r²SCAN gives Zr4IrPt (P4/mcc) a modulus of rigidity of 31.6 GPa, a Young's modulus E of 88.3 GPa, a Poisson coefficient of 0.40, a density of 10.3 g/cm³, a bulk modulus −V(∂P/∂V) of 142 GPa and an elastic anisotropy (universal index) of 1.3.

r²SCAN predicts that N2 Re5 Ru1 (P2/m, #10) has a modulus of rigidity of 210 GPa and a Young's modulus E of 535 GPa.

r²SCAN predicts that Ga2 Ir1 Mg8 (C2/m, #12) has a modulus of rigidity of 31.2 GPa, a Young's modulus E of 78.4 GPa, a Poisson coefficient of 0.26, a density of 4.10 g/cm³, a bulk modulus −V(∂P/∂V) of 53.1 GPa and an elastic anisotropy (universal index) of 0.98.

r²SCAN predicts that Co3 Ga4 Ni1 (P4/mmm, #123) has a modulus of rigidity of 81.4 GPa, a Young's modulus E of 212 GPa, a Poisson coefficient of 0.30, a density of 9.08 g/cm³, a bulk modulus −V(∂P/∂V) of 180 GPa and an elastic anisotropy (universal index) of 0.89.